Computed values

r2SCAN run on Ba2Pd3PtAs4 (P-4m2) finished: C_abs/V of a small sphere in water (400–700 nm) = 26 μm²/μm³, C_abs/V of a small sphere in water (700–1350 nm) = 7.0 μm²/μm³
r2SCAN run on Ti2Zn5Sn (Pbam) finished: mean imaginary part of the interband dielectric function from 800 to 2500 nm = 22
r2SCAN+rVV10 shifted to the HSE06 gap run on Fr2CuCl5 (I4mm) finished: E_onset (direct absorption, α = 10/μm) = 1.35 eV, maximum theoretical PV efficiency for a 0.5-micrometer-thick absorber (direct absorption only) = 21.9 %
r2SCAN run on NaY(NH2)4 (Cc) finished: electron effective mass = 0.47 m0
r2SCAN+rVV10 run on NaPb2ICl4 (C2/m) finished: Pb 6s orbital occupancy per atom = 2.0, Pb 6s-band center vs. VBM (occupied states) = -6.77 eV, Pb 6p orbital occupancy per atom = 1.3, I 5p orbital occupancy per atom = 5.3, I 5p-band center vs. VBM (occupied states) = -1.06 eV, Cl 3p orbital occupancy per atom = 5.5
r2SCAN with spin–orbit coupling run on Cs2SiSeS2 (C2/m) finished: r²SCAN bandgap including SOC = 3.12 eV
r2SCAN+rVV10 run on C9H16B9NO (P-1) finished: electron effective mass = 15.00 m0
r2SCAN+D3(BJ) run on Nb3S3SeTe2 (Cm) finished: average DOS within approximately ±0.2 eV of the Fermi level = 0.831 states/eV per atom
HSE06 run on AlInAs2(001) [zincblende (100)] on top of InAs(100), lattice match 4 (remark: not checked against measurements) finished: barrier height for holes going from the film to the substrate = -0.22 eV, barrier height for electrons going from the substrate to the film = 0.91 eV
HSE06 run on In3GaP4 (I-42m), temperature: 300 finished: c-axis κ_l at T = 300 K obtained by solving the BTE at the HSE06 level = 45.39 W/m·K
r2SCAN run on Sr3Ru(CN)3 (P6_3/m) finished: strontium electric field gradient (V_zz) = 6.08 ×10²¹ V/m², asymmetry parameter of the electric field gradient at Sr = 0.58, abs(C_Q) for Sr = 44.9 MHz, highest ν_NQR(Sr) = 7.27 MHz, ruthenium electric field gradient (V_zz) = 24.1 ×10²¹ V/m², asymmetry parameter of the electric field gradient at Ru = 0.00
r2SCAN run on BaIn2Ge2 (I4/mmm) finished: mean imaginary part of the interband dielectric function from 800 to 2500 nm = 9.3
r2SCAN+rVV10 run on CeBiCl6 (C2/m) finished: E above hull = 88 meV/atom, cohesive energy = 3.75 eV/atom, mass per unit volume = 3.81 g/cm3, formation energy per atom including spin-orbit coupling = -1.848 eV/atom
r2SCAN run on Pr2Rh3Si (R-3m) finished: volume = 18.4 Å³/atom
r2SCAN+rVV10 run on NaTlSr2I6 (R3) finished: E above hull = 48 meV/atom, cohesive energy = 3.18 eV/atom, mass per unit volume = 4.39 g/cm3, formation energy per atom including spin-orbit coupling = -1.536 eV/atom
r2SCAN+rVV10 shifted to the HSE06 gap run on C9H15GdO12 (Cc) finished: long-wavelength refractive index = 1.76, optical permittivity ε_opt = 3.10, refractive index at 589 nm = 1.80, birefringence Δn at long wavelengths = 0.299, Δn(589 nm) = 0.335, Abbe coefficient = 26
r2SCAN run on BaPtNpO6 (P312) finished: neptunium site moment = 1.06 μ_B, oxygen site moment = -0.05 μ_B
r2SCAN with HSE06 band edges run on Al7BN8 (Cm), native N interstitial (N_i) (remark: further charges may be stable) finished: transition level ε(1-/3-) measured from the VBM = 3.56 eV, transition level ε(1-/3-) measured down from the CBM = 1.53 eV
r2SCAN run on HfZr3N2 (P-3m1) finished: mass per unit volume = 8.24 g/cm3, E_compound − E_competing phases = 30 meV/atom, cohesive energy = 6.86 eV/atom, electronic density of states at the Fermi level N(E_F) = 0.68 per eV per atom
N12 run on V3W5 (Im-3m) finished: computed bandgap energy = 0.00 eV
r2SCAN run on Ni8GaP2 (P-1) finished: L* value = 77, CIE a* = 1, b* = 4, C* (CIELAB color) = 4
r2SCAN run on Sc2HfTi3N6 (C2/m) finished: L* value = 71, CIE a* = 19, b* = 40, C* (CIELAB color) = 44
r2SCAN run on Fe3Co3Si2 (Pmmm) finished: C_abs/V of a small sphere in water (400–700 nm) = 13 μm²/μm³, C_abs/V of a small sphere in water (700–1350 nm) = 5.2 μm²/μm³
r2SCAN+rVV10 run on CsAuS (Cmcm) finished: single-axis rms displacement u_rms (Cs, 0 K) = 0.051 Å, single-axis rms displacement u_rms (Au, 0 K) = 0.043 Å, single-axis rms displacement u_rms (S, 0 K) = 0.060 Å
r2SCAN run on Ca2SeS (R-3m) finished: computed E_g (direct) = 3.37 eV
r2SCAN run on SrZnOTe (Cmc2_1) finished: E above hull = 47 meV/atom, cohesive energy = 3.89 eV/atom, mass per unit volume = 5.19 g/cm3, formation energy per atom including spin-orbit coupling = -1.787 eV/atom
r2SCAN with HSE06 band edges run on Ag2Ti4O9 (C2/m), interstitial H finished: transition level ε(1+/0) measured from the VBM = 2.54 eV, donor ionization energy (1+/0) = 0.63 eV
r2SCAN run on ZrAg2 (Cmcm) finished: zirconium electric field gradient (V_zz) = 3.78 ×10²¹ V/m², asymmetry parameter of the electric field gradient at Zr = 0.37, abs(C_Q) for Zr = 16.1 MHz, highest ν_NQR(Zr) = 4.71 MHz, silver electric field gradient (V_zz) = 1.70 ×10²¹ V/m², asymmetry parameter of the electric field gradient at Ag = 0.53
r2SCAN run on Ag3BiCd2O6 (C2/m) finished: coefficient of thermal expansion (CTE) in the a direction at 300 K = 11.9 ppm/°C, thermal expansion coefficient along the b axis at 300 K = 5.6 ppm/°C, linear thermal expansion coefficient along the c axis at 300 K = 2.9 ppm/°C
r2SCAN run on InGa14Sn (Amm2) finished: Ga–Ga nearest-neighbor distance = 2.65 Å, closest Ga–Sn contact distance = 2.83 Å, closest In–Ga contact distance = 2.84 Å
r2SCAN+rVV10 run on C10H10ClCrNO3 (P-1) finished: hole eff. mass (7° from [011]) = 8.1 m0, hole band mass in a direction inclined at 6° to [100] = 30 m0
r2SCAN+rVV10 run on LiPaSb2S6 (R3) finished: closest Sb–S contact distance = 2.56 Å, closest Li–S contact distance = 2.57 Å, closest Pa–S contact distance = 2.63 Å